Simulation summary

Q: What does BEEF-vdW give for rock salt hafnium(IV) carbide?
A: The unit cell volume is 100.8 Å³, the number of atoms in the cell is 8 and the volume per atom is 12.60 Å³.

Task: estimate the PET-OMAD-S (machine-learned potential) result for zinc germanium dinitride (ZnGeN2) (P-6m2, No. 187).
Answer: unit cell volume (Z = 1) 43.94 Å³

Q: What does PET-OMAD-S (machine-learned potential) give for La2RhPtGa6 (Amm2, No. 38)?
A: The unit cell volume (20 atoms) is 387.2 Å³.

Q: What does GGA-PBEsol give for wurtzite CdTe (P63mc)?
A: The unit cell volume is 137.2 Å³ and the number of formula units Z is 2.

Q: What does vdW-DF2 give for double perovskite lanthanum magnesium titanate?
A: The unit cell volume is 261.6 Å³, the number of formula units Z is 2 and the volume per atom is 13.08 Å³.

Q: What does PBEsol+U give for Cu2InAlO4 (C2/m, No. 12)?
A: The unit cell volume is 187.5 Å³, the number of formula units Z is 2 and the volume per atom is 11.72 Å³.

Q: What does r²SCAN give for LiCu3 (Pm-3m, No. 221)?
A: The unit cell volume (4 atoms) is 46.12 Å³.

Task: estimate the SevenNet-0 (machine-learned potential) result for PrAgO3 (R-3c).
Answer: unit cell volume (hexagonal axes, Z = 6) 406.4 Å³

Q: What does r²SCAN give for Ba2OsAlSe6 (Fm-3m, No. 225)?
A: The unit cell volume (Z = 4) is 1008 Å³.

Q: What does SevenNet-0 (machine-learned potential) give for Hf2Ti3MoN6 (Cm, No. 8)?
A: The unit cell volume is 250.4 Å³ and the number of formula units Z is 2.

Task: estimate the r²SCAN result for GdTaPt6 (Fm-3m, No. 225).
Answer: unit cell volume (32 atoms) 525.1 Å³ and volume per atom 16.41 Å³

Q: What does HSE06 give for Na3VTe4 (P-43m, No. 215)?
A: The unit cell volume (Z = 1) is 434.1 Å³.